Compound; Symmetry; System; Method; Remark; Conduction-band effective mass [m0]
LiAg3Np2S6; C2/m; -; DFT-r2SCAN; -; 13.00
Sr3Pb3SnS8; R-3m; -; r2SCAN+rVV10; -; 0.49
GeSi5; P2/c; +3% biaxial (001) strain at constant perpendicular cell length; DFT-PBEsol; doubtful: the gap is so narrow that the bands may be inverted; 0.28
NaCaScF6; P42nm; -; DFT-r2SCAN; -; 22.00
Na3UGe2Se6; C2/m; -; r2SCAN+rVV10; -; 9.50
ordered Cs0.5Rb1.5S; P-4m2; -; DFT-HSE06; -; 0.36
TlRa2LaCu2O7; Pmm2; -; DFT-r2SCAN; -; 0.92
ZrTi2GeO8; Cm; at 10 GPa; DFT-PBEsol; -; 1.01
SrCaAuP; F-43m; -; DFT-r2SCAN; -; 0.18
LiIrS2; P-3m1; -; LDA (VWN); doubtful; 0.41
Ca4SnTe5; I4/mmm; -; DFT-PBEsol; -; 0.13
ordered In0.4Al0.6As; Imm2; -; DFT-r2SCAN; -; 0.10
Bi2(SeO3)2(SeO4); C2/c; -; DFT-r2SCAN; -; 1.30
CsIn4I5; R-3m; -; DFT-HSE06; -; 0.40
La2Si2O7; Fd-3m; -; DFT-r2SCAN; -; 0.35
CsRb2YBr6; P21/c; -; r2SCAN+rVV10; -; 3.50